## ruarsite (RuAsS) (space group P2_1/c), electrons as charge carriers
r²SCAN with spin–orbit coupling results
remark: The undoped crystal's own electrons and holes change the coefficient by 10 μV/K or more up to 10¹⁹ per cm³ at 900 K, and the second set's often at heavier doping and lower temperature too. Those values hang on the gap, and on giving electrons and holes the same relaxation time. r2SCAN usually makes a gap too narrow. HSE06 gives these bands a gap of 1.51 eV
(PF/τ)_max (300 K): 9.8 ×10¹⁰ W/(m K² s)
(PF/τ)_max (600 K): 30 ×10¹⁰ W/(m K² s)
(PF/τ)_max (900 K): 45 ×10¹⁰ W/(m K² s)

## rhombohedral Li8PtO6 (space group R-3), hole carriers
r²SCAN with spin–orbit coupling results
remark: The holes are so heavy that they may hop rather than move in bands, which the calculation assumes
(PF/τ)_max (300 K): 13 ×10¹⁰ W/(m K² s)
(PF/τ)_max (600 K): 10 ×10¹⁰ W/(m K² s)
(PF/τ)_max (900 K): 8.0 ×10¹⁰ W/(m K² s)

## SrPtO3 (space group Cmcm), holes
r²SCAN with spin–orbit coupling results
remark: The undoped crystal's own electrons and holes change the coefficient by 10 μV/K or more up to 10¹⁸ per cm³ at 900 K, and the second set's often at heavier doping and lower temperature too. Those values hang on the gap, and on giving electrons and holes the same relaxation time. r2SCAN usually makes a gap too narrow. HSE06 gives these bands a gap of 2.86 eV
(PF/τ)_max (300 K): 30 ×10¹⁰ W/(m K² s)
(PF/τ)_max (600 K): 44 ×10¹⁰ W/(m K² s)
(PF/τ)_max (900 K): 49 ×10¹⁰ W/(m K² s)

## orthorhombic ZnGaON (space group Pca2_1), hole carriers
r²SCAN with spin–orbit coupling results
(PF/τ)_max (300 K): 11 ×10¹⁰ W/(m K² s)
(PF/τ)_max (600 K): 27 ×10¹⁰ W/(m K² s)
(PF/τ)_max (900 K): 44 ×10¹⁰ W/(m K² s)

## cubic Y2Pt2O7 (space group Fd-3m), hole carriers
r²SCAN with spin–orbit coupling results
remark: The holes are so heavy that they may hop rather than move in bands, which the calculation assumes
(PF/τ)_max (300 K): 12 ×10¹⁰ W/(m K² s)
(PF/τ)_max (600 K): 17 ×10¹⁰ W/(m K² s)
(PF/τ)_max (900 K): 19 ×10¹⁰ W/(m K² s)

## triclinic Li2W2O7 (lithium ditungstate) (space group P-1), hole carriers
r²SCAN with spin–orbit coupling results
remark: The holes are so heavy that they may hop rather than move in bands, which the calculation assumes
(PF/τ)_max (300 K): 7.7 ×10¹⁰ W/(m K² s)
(PF/τ)_max (600 K): 8.8 ×10¹⁰ W/(m K² s)
(PF/τ)_max (900 K): 9.1 ×10¹⁰ W/(m K² s)

## monoclinic ordered Ba0.5Sr0.5As3 (space group Cm), hole carriers
r²SCAN with spin–orbit coupling results
remark: The undoped crystal's own electrons and holes change the coefficient by 10 μV/K or more up to 10²⁰ per cm³ at 300 K, up to 10²⁰ at 600 K and up to 10²⁰ at 900 K, and the second set's often at heavier doping and lower temperature too. Those values, of which some even have their sign reversed, hang on the overlap, and on giving electrons and holes the same relaxation time. r2SCAN can close a real gap. HSE06 gives these bands a gap of 0.03 eV
(PF/τ)_max (300 K): 2.2 ×10¹⁰ W/(m K² s)
(PF/τ)_max (600 K): 6.0 ×10¹⁰ W/(m K² s)
(PF/τ)_max (900 K): 8.5 ×10¹⁰ W/(m K² s)

## orthorhombic In2Se3 (indium(III) selenide) (space group Imm2), electrons as charge carriers
HSE06 with spin–orbit coupling results
(PF/τ)_max (300 K): 1.5 ×10¹⁰ W/(m K² s)
(PF/τ)_max (600 K): 4.1 ×10¹⁰ W/(m K² s)
(PF/τ)_max (900 K): 7.4 ×10¹⁰ W/(m K² s)

## tetragonal Zr3SiO8 (space group I-42m), hole carriers
r²SCAN with spin–orbit coupling results
(PF/τ)_max (300 K): 26 ×10¹⁰ W/(m K² s)
(PF/τ)_max (600 K): 42 ×10¹⁰ W/(m K² s)
(PF/τ)_max (900 K): 44 ×10¹⁰ W/(m K² s)

## K3Y(BO3)2 (space group Pnnm), holes
r²SCAN with spin–orbit coupling results
(PF/τ)_max (300 K): 8.1 ×10¹⁰ W/(m K² s)
(PF/τ)_max (600 K): 18 ×10¹⁰ W/(m K² s)
(PF/τ)_max (900 K): 22 ×10¹⁰ W/(m K² s)

## rhombohedral Li2ZrTeO6 (space group R3), hole carriers
HSE06 with spin–orbit coupling results
(PF/τ)_max (300 K): 26 ×10¹⁰ W/(m K² s)
(PF/τ)_max (600 K): 36 ×10¹⁰ W/(m K² s)
(PF/τ)_max (900 K): 39 ×10¹⁰ W/(m K² s)

## tetragonal CsPb2Cl5 (space group I4/mcm), hole carriers
r²SCAN with spin–orbit coupling results
(PF/τ)_max (300 K): 24 ×10¹⁰ W/(m K² s)
(PF/τ)_max (600 K): 30 ×10¹⁰ W/(m K² s)
(PF/τ)_max (900 K): 29 ×10¹⁰ W/(m K² s)

## monoclinic CaBeB2O5 (space group P2_1/c), hole carriers
r²SCAN with spin–orbit coupling results
remark: The holes are so heavy that they may hop rather than move in bands, which the calculation assumes
(PF/τ)_max (300 K): 9.8 ×10¹⁰ W/(m K² s)
(PF/τ)_max (600 K): 13 ×10¹⁰ W/(m K² s)

## Rb2CuCl3 (space group Pnma), holes
HSE06 with spin–orbit coupling results
remark: The holes are so heavy that they may hop rather than move in bands, which the calculation assumes
(PF/τ)_max (300 K): 11 ×10¹⁰ W/(m K² s)
(PF/τ)_max (600 K): 17 ×10¹⁰ W/(m K² s)
(PF/τ)_max (900 K): 20 ×10¹⁰ W/(m K² s)

## Mg2SeS (space group I-42d), holes
HSE06 with spin–orbit coupling results
(PF/τ)_max (300 K): 15 ×10¹⁰ W/(m K² s)
(PF/τ)_max (600 K): 32 ×10¹⁰ W/(m K² s)
(PF/τ)_max (900 K): 43 ×10¹⁰ W/(m K² s)

## monoclinic SrSnS2 (space group P2_1/c), hole carriers
r²SCAN with spin–orbit coupling results
max. power factor/τ (Seebeck magnitude ≥ 100 μV/K, T = 300 K): 4.3 ×10¹⁰ W/(m K² s)
max. power factor/τ (Seebeck magnitude ≥ 100 μV/K, T = 600 K): 15 ×10¹⁰ W/(m K² s)

## tetragonal Ag2GaAlSe4 (space group I-4), hole carriers
r²SCAN with spin–orbit coupling results
max. power factor/τ (Seebeck magnitude ≥ 100 μV/K, T = 300 K): 14 ×10¹⁰ W/(m K² s)

## Ca3LaRhO6 (space group R-3c), electrons
r²SCAN with spin–orbit coupling results
(PF/τ)_max (300 K): 25 ×10¹⁰ W/(m K² s)
(PF/τ)_max (600 K): 33 ×10¹⁰ W/(m K² s)
(PF/τ)_max (900 K): 34 ×10¹⁰ W/(m K² s)

## monoclinic V2O5 (vanadium pentoxide) (space group Cc), hole carriers
HSE06 with spin–orbit coupling results
(PF/τ)_max (300 K): 14 ×10¹⁰ W/(m K² s)
(PF/τ)_max (600 K): 24 ×10¹⁰ W/(m K² s)
(PF/τ)_max (900 K): 28 ×10¹⁰ W/(m K² s)

## monoclinic PtSnSe4 (space group P2/m), hole carriers
HSE06 with spin–orbit coupling results
(PF/τ)_max (300 K): 4.6 ×10¹⁰ W/(m K² s)
(PF/τ)_max (600 K): 13 ×10¹⁰ W/(m K² s)
(PF/τ)_max (900 K): 22 ×10¹⁰ W/(m K² s)

## Ga2TeS2 (space group I41md), electrons
r²SCAN with spin–orbit coupling results
max. power factor/τ (Seebeck magnitude ≥ 100 μV/K, T = 300 K): 14 ×10¹⁰ W/(m K² s)

## antiperovskite Mg3AsN, electrons as charge carriers
r²SCAN with spin–orbit coupling results
(PF/τ)_max (300 K): 14 ×10¹⁰ W/(m K² s)
(PF/τ)_max (600 K): 42 ×10¹⁰ W/(m K² s)
(PF/τ)_max (900 K): 79 ×10¹⁰ W/(m K² s)

## orthorhombic Tl2PdSe2 (space group Pbam), hole carriers
r²SCAN with spin–orbit coupling results
remark: The undoped crystal's own electrons and holes change the coefficient by 10 μV/K or more up to 10²⁰ per cm³ at 300 K, up to 10²⁰ at 600 K and up to 10²¹ at 900 K, and the second set's often at heavier doping and lower temperature too. Those values, of which some even have their sign reversed, hang on the overlap, and on giving electrons and holes the same relaxation time. r2SCAN can close a real gap. HSE06 gives these bands a gap of 0.11 eV
(PF/τ)_max (300 K): 7.7 ×10¹⁰ W/(m K² s)
(PF/τ)_max (600 K): 18 ×10¹⁰ W/(m K² s)
(PF/τ)_max (900 K): 22 ×10¹⁰ W/(m K² s)

## stibioclaudetite (SbAsO3), hole carriers
r²SCAN with spin–orbit coupling results
(PF/τ)_max (300 K): 14 ×10¹⁰ W/(m K² s)
(PF/τ)_max (600 K): 22 ×10¹⁰ W/(m K² s)
(PF/τ)_max (900 K): 24 ×10¹⁰ W/(m K² s)